DFT results

Compound & Space group & Theory & Result \\
\hline
BaLaPt & P4/nmm & r2SCAN meta-GGA & conventional cell volume 205.6 Å³; number of atoms in the cell 6 \\
SrCu2ZnO4 & I4mm & r2SCAN meta-GGA & conventional cell volume 207.8 Å³; number of formula units Z 2 \\
cubic perovskite PbBaO3 & - & DFT (PBE) & conventional cell volume 85.10 Å³; number of atoms in the cell 5 \\
In2Sc3Mg & P-3m1, trigonal & r2SCAN meta-GGA & conventional cell volume (Z = 2) 268.0 Å³ \\
ScTi4N6 & Cmcm & r2SCAN meta-GGA & conventional cell volume (44 atoms) 443.5 Å³ \\
GaAgGe5 & P4/mmm, tetragonal & N12 & conventional cell volume 131.7 Å³; number of formula units Z 1 \\
SnMoS3Se & P3m1 & rev-vdW-DF2 & conventional cell volume 126.4 Å³; number of formula units Z 1 \\
GeCuPF & P4/mmm, tetragonal & PBE+D3(BJ) & conventional cell volume 58.72 Å³; number of atoms in the cell 4; volume per atom 14.68 Å³ \\
KCsS & P4/nmm, tetragonal & r2SCAN meta-GGA & conventional cell volume 216.3 Å³; number of atoms in the cell 6; volume per atom 36.05 Å³ \\
MnCuP & P-62m & DFT (PBE) & conventional cell volume (9 atoms) 111.6 Å³ \\
Fe23Y3Gd3 & R3m, rhombohedral & r2SCAN meta-GGA & conventional cell volume (hexagonal axes, Z = 3) 1339 Å³; volume per atom 15.39 Å³ \\
NaBCNH3 & P-3m1, trigonal & HSE06 hybrid DFT & conventional cell volume (Z = 2) 171.1 Å³; volume per atom 12.22 Å³ \\
Ge2N2O & Imm2, orthorhombic & PET-MAD-S 1.6 (machine-learned potential) & conventional cell volume 137.9 Å³; number of atoms in the cell 10 \\
InGaP2 & P3m1, trigonal & revPBE & conventional cell volume 96.98 Å³; number of formula units Z 1 \\
AlFeRuZr & F-43m, cubic & r2SCAN meta-GGA & conventional cell volume (16 atoms) 234.8 Å³ \\
GeSiS4 & I-4, tetragonal & r2SCAN meta-GGA & conventional cell volume 279.2 Å³; number of formula units Z 2; volume per atom 23.27 Å³ \\
Pt3La4Si & Pmn21, orthorhombic & r2SCAN meta-GGA & conventional cell volume (16 atoms) 409.8 Å³ \\
ScNa2SbSe4 & P2/m, monoclinic & DFT (PBEsol) & conventional cell volume (8 atoms) 191.6 Å³ \\
InGaTeO6 & P312 & r²SCAN+rVV10 & conventional cell volume 101.9 Å³; number of atoms in the cell 9 \\
ZnAlSbTe & Pmm2 & r²SCAN+rVV10 & conventional cell volume 114.8 Å³; number of atoms in the cell 4 \\
Mn4AsCl5 & Pmm2 & r²SCAN+U+rVV10 & conventional cell volume 233.7 Å³; number of formula units Z 1 \\
Al10MoW & P312, trigonal & EAM (force field) & conventional cell volume 203.7 Å³; number of formula units Z 1 \\
KNa2VO4 & Cmcm & r2SCAN meta-GGA & conventional cell volume (32 atoms) 505.6 Å³; volume per atom 15.80 Å³ \\
MoW5La36O72 & P-1, triclinic & r2SCAN meta-GGA & conventional cell volume 1827 Å³; number of formula units Z 1; volume per atom 16.03 Å³ \\